First-principles data

formula & symmetry & case & theory & remark & barrier to splitting gaseous CH4 in r2SCAN [eV] & transition-state energy for splitting CH4 in r2SCAN [eV] \\
\hline
Ni$_7$Fe$_5$ & P4/mmm, no. 123 & (113)-oriented surface & r2SCAN & on (113), C next to Fe, H to Fe and Ni & 0.904 & 0.90 \\